Crystal	Space group	Method	Remark	Result	measured
HfSnSe	P4/nmm, No. 129	PET-OMAD-S (machine-learned potential)	-	lowest zone-center optical phonon frequency (negative if imaginary) 75.52 cm⁻¹; average linear thermal expansion coefficient at 300 K 11.09 ppm/°C; CTE perpendicular to c at 300 K 13.77 ppm/°C; CTE ∥ c at 300 K 5.715 ppm/°C; average Grüneisen parameter at 300 K 1.839; C$_p$(300 K) 73.38 J/(mol K)	-
Fe	Fm-3m	PBEsol+DMFT	doubtful: the result may owe much to the strain of another method's geometry	electronic specific-heat coefficient γ 7.201 mJ/(mol K²)	Fe (phase not stated): Sommerfeld coefficient 5 mJ/(mol K²) (1 to 20 K)